[DFT-r2SCAN] BaCaZnSn (space group F-43m): VB1–VB2 splitting = 0.90 eV
[r2SCAN with spin–orbit coupling] tetragonal ZrMnRh4Zn2 (space group P4/mmm, tetragonal): orbital magnetic moment of rhodium with spins along the b axis = -0.013 μB, orbital moment of Rh for a-axis magnetisation = 0.002 μB
[r2SCAN with HSE06 band edges] Mg3WO6 (space group R-3), interstitial Mg (remark: further charges may be stable): ZPL for capture of a valence-band hole (initial charge state +1) = 3.28 eV, Franck-Condon shift dFC for capture of a hole by a center of charge +1 = 1.01 eV, average phonon energy for hole capture in charge state +1 = 82 meV, Huang–Rhys factor (lower bound) for hole capture in the +1 charge state = 12.3, classical activation energy for non-radiative capture of a hole by the defect with charge +1 = 1.28 eV, PL peak position for radiative hole capture by the +1 charge state = 2.27 eV
[DFT-r2SCAN] TbCoSn2 (space group P-1): Co spin moment magnitude (with SOC, without 4f moments) = 1.11 μB
[DFT-HSE06] antifluorite K2Se (space group Fm-3m): calculated minimum vertical gap between the valence and conduction bands = 3.20 eV, calculated electronic band gap Eg with SOC included = 2.97 eV
[DFT-r2SCAN] LaNi4Sn6 (space group Fmm2): formation energy = -0.3 eV/atom
[r2SCAN+U] MnScTiO5 (space group Pnma): calculated minimum vertical gap between the valence and conduction bands = 1.41 eV
[DFT-HSE06] monoclinic Y4SnSbS2 (space group P2/m, monoclinic), (010) in-plane biaxial strain of -2.4%: average volume per atom = 25 A^3/atom
[r2SCAN+rVV10] triclinic C11H9FN2O2 (space group P-1, triclinic): elastic stiffness C44 = 7.5 GPa, elastic stiffness C55 = 10.9 GPa, elastic stiffness C66 = 11.4 GPa, elastic stiffness C14 = 0.2 GPa, elastic stiffness C15 = -2.3 GPa, elastic stiffness C16 = -4.8 GPa
[DFT-r2SCAN] YF3, H migration by the interstitial mechanism, orthorhombic, charge +1 (remark: this method missed its lab check): diffusion barrier in the (0 1 0) plane = 0.41 eV
[r2SCAN+rVV10] rhombohedral MgSc2HfSe6 (space group R3, rhombohedral), ISPIN = 1: average volume per atom = 24 A^3/atom
[r2SCAN+rVV10] Cd0.371Zn0.629Se (space group F-43m), random alloy: ⟨dNN(Cd–Se)⟩ = 2.62 Å, ⟨dNN(Zn–Se)⟩ = 2.46 Å
[GW (G₀W₀@r2SCAN)] BaSi4O9 (space group P-6c2): calculated minimum vertical gap between the valence and conduction bands = 7.87 eV, QP renormalization factor Z_VBM = 0.81, quasiparticle renormalization factor Z at the CBM = 0.87, calculated electronic band gap Eg with SOC included = 7.65 eV, calculated spin-orbit-corrected direct band-gap energy = 7.87 eV
[DFT-r2SCAN] Li3TbSc2Se6 (space group C2/m): DOS effective mass md* of the conduction band = 1.3 m_0, effective DOS Nc (T = 300 K) = 3.8e+19 per cm³, CB1–CB2 separation = 0.30 eV, mh* = 0.78 m_0, hole density-of-states effective mass = 2.3 m_0, hole effective density of states (Nv) at room temperature = 8.6e+19 per cm³
[DD-RSH-CAM] M'-type yttrium orthotantalate, Ta_Y center: (1-/2-) charge transition level above the VBM = 6.13 eV, (1-/2-) charge transition level below the CBM = 0.81 eV, (2-/3-) charge transition level above the VBM = 6.30 eV, (2-/3-) charge transition level below the CBM = 0.63 eV, (3-/4-) charge transition level above the VBM = 6.84 eV, (3-/4-) charge transition level below the CBM = 0.09 eV
[DFT-r2SCAN] CsSb2F7 (space group C2/c), (100) surface, ending in half a plane of F over SbF, from the bulk band edges: conduction band minimum below the vacuum level = 2.6 eV